r2SCAN gives orthorhombic Sr3Pt3Zn8 (Immm, #71) an E_form of -0.49 eV/atom.
r²SCAN+rVV10 predicts that tetragonal Cu2MgSiTe4 (I-42m, #121) has a barycentre of the filled part of the Te 5p band referenced to the valence band edge Ev of -3.21 eV.